Computed values

Formula  Space group  Case  Functional  Result
Rb$_3$LuBrCl$_5$  P1, no. 1  -  DFT-r2SCAN  lowest Γ-point phonon frequency excluding acoustic modes (imaginary reported as negative) 25.61 1/cm; mean electronic dielectric constant ε$_∞$ 2.434; long-wavelength index of refraction (isotropic average) 1.560
tin aluminum carbide (SnAl$_2$C)  R$\bar{3}$m, no. 166  -  DFT-PBEsol  lowest Γ-point phonon frequency excluding acoustic modes (imaginary reported as negative) 28.17 1/cm
V$_4$SiC$_2$S  P$\bar{6}$m2, no. 187  -  DFT-PBEsol  lowest Γ-point phonon frequency excluding acoustic modes (imaginary reported as negative) 139.4 1/cm; phonon resistivity ρ$_{ph}$ perpendicular to c at T = 300 K 26.45 μΩ cm; phonon resistivity ρ$_{ph}$ parallel to c at T = 300 K 48.26 μΩ cm; EPC constant λ 0.499; mean free path of electrons at 300 K 3.880 nm
BSeF  Amm2, no. 38  in the unit cell of BSF  PET-MAD-S 1.6+D3(BJ) (machine-learned potential)  lowest Γ-point phonon frequency excluding acoustic modes (imaginary reported as negative) 78.41 1/cm